Computed values

r²SCAN predicts that rhombohedral Ca4Zn3Ge (calcium zinc germanide) in No. 166 has an average net Bader charge per Ca atom of 1.31 e, an average net Bader charge per Zn atom of -1.11 e and an average net Bader charge per Ge atom of -1.89 e. r2SCAN+rVV10 predicts that triclinic Cd2(OH)F3·H2O in No. 1 has a volumetric mass density of 4.83 g/cc and a cohesion energy of 3.50 eV/atom. r²SCAN predicts that orthorhombic Li2Mg3H8 (lithium magnesium hydride) in No. 64 has a ΔEf of -0.29 eV/atom. r²SCAN gives tetragonal Ti4NiSb2 (titanium nickel antimonide) in No. 140 a logarithmic volume derivative of the magnetic moment of 1.67 and a bulk modulus of 95.4 GPa. r2SCAN+rVV10 predicts that Rb2UTe2Se in C2/m has a hole mass along the a-axis of 3.8 m_e and a hole effective mass along the b axis of 29 m_e. GGA-PBEsol gives orthorhombic WMo2 intermetallic in No. 65 an average DOS within approximately ±0.2 eV of the Fermi level of 0.549 states/eV per atom, a direction-averaged Drude plasma frequency of 7.855 eV and an orientation-averaged ρλ product of 6.784 10⁻¹⁶ Ω m². HSE gives YSbTe in Pnma a calculated band gap of 0.47 eV. GGA-PBEsol predicts that orthorhombic Al3AsSb2 in No. 44 (at 3 GPa) has a minimum optical phonon frequency ω_min at the Γ point (imaginary modes negative) of 56.31 cm-1, an average κL at 300 K of 27.97 W/(m·K) and a lattice thermal conductivity (κxx + κyy + κzz)/3 at 300 K with one isotope per element of 28.43 W/(m·K). r2SCAN+rVV10 with HSE06 band edges predicts that Pnma CaZrO3(001) on Pnma YScO3(001) has a ΔEv (film relative to the substrate) of -0.522 eV and a ΔEc (film relative to the substrate) of -1.19 eV. r2SCAN+rVV10 gives BiMnSe3 in P21/m (at 300 K) a 100 × F_cubic/F_harmonic at classical thermal displacements of 23, a percentage share of four-phonon interactions in the scattering of heat-conducting phonons of 14 and a tunnelling contribution as a percentage of thermal conductivity of 29. r²SCAN gives orthorhombic Ti2NbSnN (titanium niobium tin nitride) in No. 63 a N quadrupolar coupling constant CQ (absolute value) of 0.414 MHz and a highest ν_NQR(N) of 0.378 MHz. r²SCAN predicts that TiTaSbO6 in P-1 has a hole mass along an axis tilted 15° from [111] of 0.53 m_e, a hole mass along an axis tilted 14° from [1−11] of 3.3 m_e and a hole eff. mass (10° from a) of 7.6 m_e. r²SCAN gives rhombohedral Mg3Zr4NbN8 (magnesium zirconium niobium nitride) in No. 166 a volumetric mass density of 5.90 g/cc, a formation energy ΔEcp relative to the most competing phases of 53 meV atom⁻¹, a cohesion energy of 6.13 eV/atom and a total density of states (TDOS) at EF of 0.19 per eV per atom. r²SCAN predicts that tetragonal Sc2Y2Si2C in No. 139 has an average net Bader charge per Y atom of 1.72 e, an average net Bader charge per Sc atom of 1.60 e, an average net Bader charge per Si atom of -2.22 e and an average net Bader charge per C atom of -2.20 e. r2SCAN+rVV10 shifted to the HSE06 gap gives orthorhombic Ba2SnS4 (barium tin sulfide) in No. 40 a static index of refraction (electronic only) of 2.20, a clamped-ion dielectric permittivity ε(∞) of 4.85, a n at 589 nm of 2.31, a long-wavelength birefringence of 0.065, a birefringence at 589 nm of 0.077 and an Abbe's number of 15. r2SCAN+D3(BJ) gives Ti2CCl2 in P-3m1 a minimum optical phonon frequency ω_min at the Γ point (imaginary modes negative) of 147.7 cm-1.